DFT results

When CuPt2Fe (tulameenite, P4/mmm) is measured, the density is 14.9 g/cm³.
Q: What does r2SCAN give for CuPt₂Fe in No. 139?
A: The formation energy relative to the convex hull is 0.0 meV atom⁻¹, the cohesive energy is 5.31 eV per atom, the Fermi-level density of states is 0.40 per eV per atom, the band-structure Sommerfeld coefficient γ_band is 3.80 mJ/(mol K²), the calculated density is 15.45 g/cc and the E_form (SOC) is -0.309 eV per atom.

Task: estimate the r2SCAN+rVV10 result for Ra3In2Bi4 in C2/m.
Answer: formation energy relative to the convex hull 0.0 meV atom⁻¹, cohesive energy 3.02 eV per atom, Fermi-level density of states 0.14 per eV per atom, band-structure Sommerfeld coefficient γ_band 2.97 mJ/(mol K²), calculated density 7.92 g/cc and E_form (SOC) -0.745 eV per atom

Task: estimate the r2SCAN result for AlZnGe₂As₄ in No. 42.
Answer: formation energy relative to the convex hull 88 meV atom⁻¹, cohesive energy 3.24 eV per atom, Fermi-level density of states 0.16 per eV per atom, band-structure Sommerfeld coefficient γ_band 3.04 mJ/(mol K²) and calculated density 4.82 g/cc

Q: What does r2SCAN give for InTi in No. 51?
A: The formation energy relative to the convex hull is 42 meV atom⁻¹, the cohesive energy is 3.76 eV per atom, the Fermi-level density of states is 0.49 per eV per atom, the band-structure Sommerfeld coefficient γ_band is 2.32 mJ/(mol K²) and the calculated density is 6.94 g/cc.

Q: What does r2SCAN give for CuPd₂Sb in No. 225?
A: The formation energy relative to the convex hull is 53 meV atom⁻¹, the cohesive energy is 3.94 eV per atom, the Fermi-level density of states is 0.52 per eV per atom, the band-structure Sommerfeld coefficient γ_band is 4.88 mJ/(mol K²), the calculated density is 10.52 g/cc and the E_form (SOC) is -0.273 eV per atom.

Task: estimate the r2SCAN result for BaYB12 in P4/mmm.
Answer: formation energy relative to the convex hull 0.0 meV atom⁻¹, cohesive energy 6.24 eV per atom, Fermi-level density of states 0.07 per eV per atom, band-structure Sommerfeld coefficient γ_band 2.4 mJ/(mol K²) and calculated density 4.07 g/cc

Q: What does r2SCAN+U give for CeSrI₄ in No. 15?
A: The formation energy relative to the convex hull is 0.0 meV atom⁻¹, the Fermi-level density of states is 0.50 per eV per atom, the band-structure Sommerfeld coefficient γ_band is 7.14 mJ/(mol K²), the calculated density is 5.08 g/cc and the DOS(EF) (with SOC) is 0.49 per eV per atom.

Q: What does r2SCAN give for Cu2Cr3SnS8 in R-3m?
A: The formation energy relative to the convex hull is 6 meV atom⁻¹, the cohesive energy is 4.02 eV per atom, the Fermi-level density of states is 0.38 per eV per atom, the band-structure Sommerfeld coefficient γ_band is 12.6 mJ/(mol K²), the calculated density is 4.34 g/cc and the E_form (SOC) is -0.799 eV per atom.

Task: estimate the r2SCAN result for PaScNa₂S₄ in No. 10.
Answer: formation energy relative to the convex hull 46 meV atom⁻¹, cohesive energy 4.89 eV per atom, Fermi-level density of states 0.40 per eV per atom, band-structure Sommerfeld coefficient γ_band 7.60 mJ/(mol K²), calculated density 4.33 g/cc and E_form (SOC) -1.840 eV per atom

Q: What does r2SCAN give for BaMg2Tl2 in I4/mmm?
A: The formation energy relative to the convex hull is 0.0 meV atom⁻¹, the cohesive energy is 2.28 eV per atom, the Fermi-level density of states is 0.45 per eV per atom, the band-structure Sommerfeld coefficient γ_band is 5.30 mJ/(mol K²), the calculated density is 6.54 g/cc and the E_form (SOC) is -0.406 eV per atom.

Task: estimate the r2SCAN result for Ba3AmTa2O9 in P-3m1.
Answer: formation energy relative to the convex hull 8 meV atom⁻¹, cohesive energy 6.55 eV per atom, Fermi-level density of states 0.22 per eV per atom, band-structure Sommerfeld coefficient γ_band 7.7 mJ/(mol K²), calculated density 8.37 g/cc and E_form (SOC) -3.229 eV per atom

Task: estimate the r2SCAN result for ZnAg₅Ba₆ in No. 65.
Answer: formation energy relative to the convex hull 42 meV atom⁻¹, cohesive energy 2.55 eV per atom, Fermi-level density of states 0.96 per eV per atom, band-structure Sommerfeld coefficient γ_band 27.1 mJ/(mol K²) and calculated density 5.81 g/cc

Task: estimate the r2SCAN result for SrPdAgGa2 in P4/nmm.
Answer: formation energy relative to the convex hull 51 meV atom⁻¹, cohesive energy 3.41 eV per atom, Fermi-level density of states 0.49 per eV per atom, band-structure Sommerfeld coefficient γ_band 5.70 mJ/(mol K²) and calculated density 6.99 g/cc

Q: What does r2SCAN give for Al₁₆Mg₁₃ in No. 217?
A: The formation energy relative to the convex hull is 45 meV atom⁻¹, the cohesive energy is 2.72 eV per atom, the Fermi-level density of states is 0.40 per eV per atom, the band-structure Sommerfeld coefficient γ_band is 27.5 mJ/(mol K²) and the calculated density is 2.23 g/cc.

Task: estimate the r2SCAN result for Ga₂Y₅ in No. 15.
Answer: formation energy relative to the convex hull 24 meV atom⁻¹, cohesive energy 4.20 eV per atom, Fermi-level density of states 0.44 per eV per atom, band-structure Sommerfeld coefficient γ_band 7.21 mJ/(mol K²) and calculated density 4.86 g/cc

Q: What does r2SCAN give for Sn₂InBa₈ in No. 12?
A: The formation energy relative to the convex hull is 38 meV atom⁻¹, the cohesive energy is 2.80 eV per atom, the Fermi-level density of states is 0.32 per eV per atom, the band-structure Sommerfeld coefficient γ_band is 8.4 mJ/(mol K²), the calculated density is 4.64 g/cc and the E_form (SOC) is -0.511 eV per atom.

Task: estimate the r2SCAN result for PtPdNi₂Te₆ in No. 146.
Answer: formation energy relative to the convex hull 84 meV atom⁻¹, cohesive energy 3.50 eV per atom, Fermi-level density of states 0.43 per eV per atom, band-structure Sommerfeld coefficient γ_band 10.1 mJ/(mol K²), calculated density 8.44 g/cc and E_form (SOC) -0.222 eV per atom

Task: estimate the r2SCAN result for Ir₇Zr in No. 225.
Answer: formation energy relative to the convex hull 13 meV atom⁻¹, cohesive energy 7.33 eV per atom, Fermi-level density of states 0.60 per eV per atom, band-structure Sommerfeld coefficient γ_band 11.36 mJ/(mol K²), calculated density 20.14 g/cc and E_form (SOC) -0.378 eV per atom

Task: estimate the r2SCAN result for ZnPd₃Y₂ in No. 194.
Answer: formation energy relative to the convex hull 54 meV atom⁻¹, cohesive energy 4.47 eV per atom, Fermi-level density of states 0.55 per eV per atom, band-structure Sommerfeld coefficient γ_band 7.74 mJ/(mol K²) and calculated density 8.39 g/cc

Q: What does r2SCAN give for Cu5Sn4 in P21/c?
A: The formation energy relative to the convex hull is 23 meV atom⁻¹, the cohesive energy is 3.59 eV per atom, the Fermi-level density of states is 0.32 per eV per atom, the band-structure Sommerfeld coefficient γ_band is 6.75 mJ/(mol K²), the calculated density is 8.38 g/cc and the E_form (SOC) is 0.026 eV per atom.

Task: estimate the r2SCAN result for Pt₄Sc in No. 74.
Answer: formation energy relative to the convex hull 56 meV atom⁻¹, cohesive energy 6.20 eV per atom, Fermi-level density of states 0.61 per eV per atom, band-structure Sommerfeld coefficient γ_band 7.15 mJ/(mol K²), calculated density 17.13 g/cc and E_form (SOC) -0.815 eV per atom

Task: estimate the r2SCAN result for Zn₃Ni₄Mn₂ in No. 164.
Answer: formation energy relative to the convex hull 31 meV atom⁻¹, cohesive energy 3.51 eV per atom, Fermi-level density of states 0.37 per eV per atom, band-structure Sommerfeld coefficient γ_band 7.83 mJ/(mol K²) and calculated density 8.29 g/cc

Task: estimate the r2SCAN result for Pd₄BaSi₄ in No. 87.
Answer: formation energy relative to the convex hull 0.0 meV atom⁻¹, cohesive energy 4.78 eV per atom, Fermi-level density of states 0.17 per eV per atom, band-structure Sommerfeld coefficient γ_band 3.60 mJ/(mol K²) and calculated density 6.81 g/cc

Task: estimate the r2SCAN result for Hf₈C₄N in No. 166.
Answer: formation energy relative to the convex hull 10 meV atom⁻¹, cohesive energy 7.65 eV per atom, Fermi-level density of states 0.34 per eV per atom, band-structure Sommerfeld coefficient γ_band 10.5 mJ/(mol K²), calculated density 12.69 g/cc and E_form (SOC) -1.022 eV per atom

As measured, Sn3FeCu2S8 (rhodostannite, tetragonal, I41/a) has a density of 4.79 g/cm³ (calculated from lattice parameters, X-ray).
Task: estimate the r2SCAN result for Sn₃FeCu₂S₈ in No. 166.
Answer: formation energy relative to the convex hull 6 meV atom⁻¹, cohesive energy 3.76 eV per atom, Fermi-level density of states 0.04 per eV per atom, band-structure Sommerfeld coefficient γ_band 1.3 mJ/(mol K²), calculated density 4.72 g/cc and E_form (SOC) -0.481 eV per atom

Task: estimate the r2SCAN+rVV10 result for (O2)RuF5 in Immm.
Answer: formation energy relative to the convex hull 67 meV atom⁻¹, cohesive energy 3.51 eV per atom, Fermi-level density of states 0.34 per eV per atom, band-structure Sommerfeld coefficient γ_band 6.48 mJ/(mol K²) and calculated density 3.17 g/cc

Q: What does r2SCAN give for Sr2MgCuZn2 in Ibam?
A: The formation energy relative to the convex hull is 62 meV atom⁻¹, the cohesive energy is 2.14 eV per atom, the Fermi-level density of states is 0.53 per eV per atom, the band-structure Sommerfeld coefficient γ_band is 7.50 mJ/(mol K²) and the calculated density is 4.16 g/cc.

Task: estimate the r2SCAN result for VTa₅Sb₂ in No. 115.
Answer: formation energy relative to the convex hull 25 meV atom⁻¹, cohesive energy 6.35 eV per atom, Fermi-level density of states 0.33 per eV per atom, band-structure Sommerfeld coefficient γ_band 6.16 mJ/(mol K²), calculated density 14 g/cc and E_form (SOC) -0.163 eV per atom

Q: What does r2SCAN give for AlAu₂Pd₈ in No. 12?
A: The formation energy relative to the convex hull is 6 meV atom⁻¹, the cohesive energy is 4.22 eV per atom, the Fermi-level density of states is 0.85 per eV per atom, the band-structure Sommerfeld coefficient γ_band is 22.1 mJ/(mol K²), the calculated density is 12.62 g/cc and the E_form (SOC) is -0.290 eV per atom.

Q: What does r2SCAN give for NiPdAuIn in F-43m?
A: The formation energy relative to the convex hull is 90 meV atom⁻¹, the cohesive energy is 3.86 eV per atom, the Fermi-level density of states is 0.47 per eV per atom, the band-structure Sommerfeld coefficient γ_band is 4.40 mJ/(mol K²), the calculated density is 12.67 g/cc and the E_form (SOC) is -0.226 eV per atom.

Q: What does r2SCAN give for CaY3Zn4 in P4/mmm?
A: The formation energy relative to the convex hull is 10 meV atom⁻¹, the cohesive energy is 2.89 eV per atom, the Fermi-level density of states is 0.58 per eV per atom, the band-structure Sommerfeld coefficient γ_band is 10.88 mJ/(mol K²) and the calculated density is 5.14 g/cc.

Q: What does r2SCAN give for Ga₃NiCa₃Si₂ in No. 189?
A: The formation energy relative to the convex hull is 138 meV atom⁻¹, the cohesive energy is 3.68 eV per atom, the Fermi-level density of states is 0.29 per eV per atom, the band-structure Sommerfeld coefficient γ_band is 6.03 mJ/(mol K²) and the calculated density is 4.26 g/cc.